compound & space group & case & theory & surface energy [J m-2] \\
\hline
barium iron tantalate & Fm-3m & (111) slab, a half layer of Fe termination above BaO$_{3}$ & r²SCAN+U & 1.36 \\